Calculated properties

* a-Ge8Sb8Te84: r²SCAN+rVV10 (remark: a learned potential made the glass; this method failed its lab check; its conductivities tend to be low) Allen–Feldman κ at 600 K 0.136 W/mK
* Ru3CoY2 in No. 166: r²SCAN+rVV10 V/N 17.0 A^3/atom
* CdMg3TeS3 in No. 160, -0.5% uniaxial strain parallel to [11-20]: r²SCAN50 calculated E_gap 4.84 eV
* CaLaZnSbO6 in Cm: HISS+SOC bulk modulus 160 GPa
* Al4GeS7 in No. 31, calculated at 300 K: r²SCAN lattice thermal conductivity along the a axis within a single 100 nm grain 0.57 W/mK, phonon thermal conductivity in the b direction inside one 100 nm grain 0.64 W/mK, κ_L ∥ c (within one 100 nm grain) 0.77 W/mK
* Sr2PrCu2GaO7 in Ima2: r²SCAN V/N 13.4 A^3/atom
* Bi6In2Sr5(010) in No. 55, Sr termination above Bi: r²SCAN+rVV10 direction-averaged surface stress (tensile positive) -0.1 N/m
* Nb2RuB2 in P4/mnc, (001) surface, ending in half a plane of Nb over Ru: r²SCAN shift of the outer Nb atoms toward the vacuum, relative to the slab midplane -0.28 Å
* MgCN2 in Pnma: r²SCAN+rVV10 theoretical density 2.56 g/cm^3, energy relative to competing phases 27 meV atom⁻¹, cohesive energy per atom 5.54 eV per atom
* BeMgGe2P4 in No. 82: GGA-PBEsol (remark: doubtful) static dielectric constant 12.5
* film of CaGeN2(001) [I-42d] on arsenic telluride (001) [C2/m]: r²SCAN+rVV10 interface separation energy 1.06 J/m2, shortest distance across the interface 1.80 Å, interface dipole (ID) 0.13 eV
* P2TeO6F2 in No. 147: r²SCAN+rVV10 B/G 1.45, longitudinal elastic wave velocity (v_l) 3.70 km/s, speed of sound (transverse waves) 2.22 km/s, average sound speed v_avg 2.46 km/s, T_D 303 K, minimum phonon thermal conductivity 0.78 W/mK
* Ag2ZnSnTe2S2 in Fmm2, at 300 K: r²SCAN+rVV10 median group speed of heat-carrying modes in the direction of poorest heat conduction 1.1 km/s, median phonon scattering time for heat-carrying modes in the direction of poorest heat conduction 12 ps
* AlZn2Rh4Hf in No. 123, substitutional silver impurity at the rhodium site, sublattice concentration 1/16: r²SCAN+SOC density of states N(E) averaged over approximately E_F ± 0.4 eV 0.200 states/eV per atom
* Rb4KF5 in I4/m: r²SCAN shifted to the HSE06 gap static refractive index n(0) 1.43, electronic dielectric constant 2.03, 589 nm refractive index 1.43, zero-frequency electronic birefringence Δn(0) 0.000, birefringence at 589 nm 0.000, Abbe value 95
* KH4Cl5 in No. 88: r²SCAN effective mass of conduction electrons within the a–b plane 0.50 m0, c-axis electron effective mass 0.54 m0